formula, space group, system, method, remark, result
tetragonal ScNi5Al4, "P4/mmm, tetragonal", -, r2SCAN, -, lattice constant a 2.893 Å; lattice constant c 14.88 Å; density 5.948 g/cm³; mean distance to the nearest neighbour 2.495 Å
monoclinic TlPb2LaSe4, "P2/m, monoclinic", -, r2SCAN+rVV10 shifted to the HSE06 gap, -, theoretical onset above band gap 0.32 eV; onset of direct absorption at 10 per μm 2.28 eV; direct absorption at 589 nm 6.4 per μm; efficiency of an ideal solar cell 0.5 μm thick by direct absorption 25.5 %
orthorhombic Mg3Y2Co2, "Cmmm, orthorhombic", -, r2SCAN, -, longest distance from Co to its first shell of neighbours 2.221 Å
orthorhombic Ba2Pd, "Pnma, orthorhombic", -, r2SCAN, -, wavelength (dip in reflectance) 620 nm; reflectance (dip in reflectance) 36 %
Mg2Ag4Au3, C2/m, -, r2SCAN, -, states at Fermi level with spin-orbit coupling 0.26 per eV per atom
triclinic Y10B2Br15, "P-1, triclinic", -, r2SCAN+rVV10, -, mean Bader charge (Y) 1.71 e; mean Bader charge (B) -2.67 e; mean Bader charge (Br) -0.78 e
monoclinic Sc3ZrTi2N6, "C2/m, monoclinic", -, r2SCAN, -, plasma frequency 5.51 eV; rms Fermi velocity 6.41 ×10⁵ m/s; resistivity times mean free path 10.8 ×10⁻¹⁶ Ω m²; lowest plasma frequency 5.33 eV; highest plasma frequency 5.63 eV; resistivity times mean free path along best axis 10.5 ×10⁻¹⁶ Ω m²
orthorhombic CuCr2WO8, "Cmmm, orthorhombic", -, r2SCAN+U, -, colour CIELAB (L*) 51; colour CIELAB (a*) 6; colour CIELAB (b*) -4; colour CIELAB (C*) 7
4H-carborundum, -, "Si-vacancy-assisted migration of Si-site Bi, q=-2, unpaired electrons: 1", RPA+ on r2SCAN's orbitals, The program warned of lost_moment; this method missed its lab check, migration barrier (within the (0 0 1) plane) 3.41 eV
PrPS4, I41/acd, at 300 K, r2SCAN, -, cubic forces at classical thermal displacements percent of harmonic 17; four phonon percent of heat carrying phonons scattering 7; tunnelling percent of conductivity 11
tetragonal ZnInGaSe4, "I-4, tetragonal", electrons as charge carriers, r2SCAN with spin–orbit coupling, -, Seebeck coefficient at 300 K (doping 1e+18 per cm³) -256 μV/K; Seebeck coefficient at 300 K (doping 1e+19 per cm³) -96 μV/K; Seebeck coefficient at 300 K (doping 1e+20 per cm³) -26 μV/K
cubic Ba3AsN, "Pm-3m, cubic", -, r2SCAN+rVV10, -, bulk modulus 44 GPa
Fe2NiGa inverse Heusler alloy, -, "(110)-oriented surface, 8.0 Å slab", r2SCAN, -, theoretical band gap 0.00 eV
orthorhombic Sr2Zn3, "Cmce, orthorhombic", -, r2SCAN, -, volume 25.9 Å³/atom
hexagonal diarsenic tritelluride (As2Te3), "P6_3cm, hexagonal", (0001)-oriented surface, r2SCAN+rVV10, may be polar, surface energy 0.28 J/m2
Ba6Pd2P, Pnnm, -, r2SCAN, -, site moments (P) 0.04 μB